| compound | space group | system | theory | result |
|---|---|---|---|---|
| orthorhombic Au$_{3}$Pd$_{2}$ | Immm, no. 71 | - | PBEsol | lowest optical phonon frequency at Γ (imaginary shown as negative) 62.04 cm-1 |
| monoclinic InGaPSb | P2$_{1}$/m, no. 11 | - | HSE06 | lowest optical phonon frequency at Γ (imaginary shown as negative) 22.64 cm-1 |
| SrSi2 | R-3m | - | PBEsol | lowest optical phonon frequency at Γ (imaginary shown as negative) 93.58 cm-1; 300 K lattice-scattering resistivity in the basal plane 24.04 μΩ·cm; phonon-limited resistivity along the c axis at room temperature 32.95 μΩ·cm; electron-phonon coupling strength λ 0.205; 300 K electron mean free path 16.09 nm |
| orthorhombic Ag$_{4}$Al | Immm, no. 71 | under 5 GPa pressure | HSE06 | lowest optical phonon frequency at Γ (imaginary shown as negative) 61.36 cm-1 |
| trigonal MnFeCoNi | P3m1, no. 156 | - | PET-OMat-S (machine-learned potential) | lowest optical phonon frequency at Γ (imaginary shown as negative) 126.4 cm-1 |
| hexagonal TiSn | P6$_{3}$/mmc, no. 194 | same cell size and shape as TiGe | PBEsol | lowest optical phonon frequency at Γ (imaginary shown as negative) 160.3 cm-1 |
| orthorhombic PbSi$_{2}$CGe$_{2}$ | Imm2, no. 44 | same cell size and shape as SnSi$_{2}$CGe$_{2}$ | r²SCAN | lowest optical phonon frequency at Γ (imaginary shown as negative) 39.74 cm-1 |
| tetragonal Ca$_{2}$MgNBi | P4/mmm, no. 123 | same cell size and shape as Ca$_{2}$MgNSb | r²SCAN | lowest optical phonon frequency at Γ (imaginary shown as negative) 84.58 cm-1 |
| hexagonal AsSCl | P6$_{3}$mc, no. 186 | - | LDA | lowest optical phonon frequency at Γ (imaginary shown as negative) 28.98 cm-1; average high-frequency dielectric constant 9.857; static refractive index n(0) averaged over directions 3.140 |
| cubic perovskite CsHgF3 | Pm-3m | -1.2% biaxial strain in the (111) plane | PBEsol | lowest optical phonon frequency at Γ (imaginary shown as negative) 53.18 cm-1 |
| Ba2In6BiSb | Amm2 | - | r²SCAN | lowest optical phonon frequency at Γ (imaginary shown as negative) 18.79 cm-1 |
| orthorhombic lanthanum tungsten nitride | Pmc2$_{1}$, no. 26 | - | PET-MAD-S 1.6 (machine-learned potential) | lowest optical phonon frequency at Γ (imaginary shown as negative) 29.29 cm-1 |
| orthorhombic W$_{2}$InGaO$_{8}$ | Imm2, no. 44 | under 4.5 GPa pressure | PBEsol | lowest optical phonon frequency at Γ (imaginary shown as negative) 82.90 cm-1 |
| trigonal Ga$_{2}$AsSb | P3m1, no. 156 | under 8 GPa pressure | PBEsol | lowest optical phonon frequency at Γ (imaginary shown as negative) 21.99 cm-1 |
| tetragonal Sr$_{2}$FeO$_{2}$F$_{2}$ | I4/mmm, no. 139 | - | HSE06 | lowest optical phonon frequency at Γ (imaginary shown as negative) 118.9 cm-1 |
| orthorhombic PdAu$_{5}$ | Cmmm, no. 65 | same cell size and shape as NiAu$_{5}$ | SevenNet-l3i5 (machine-learned potential) | lowest optical phonon frequency at Γ (imaginary shown as negative) 69.42 cm-1 |